First-principles data

Calculations on W-terminated ditungsten boride (001) with a calcium(111) overlayer with r2SCAN+rVV10 yield a work of separation of 2.34 J/m², a work of adhesion (at most twice the metal's surface energy) of 1.12 J/m², a contact angle of 0 degrees and a spacing of 2.62 Å.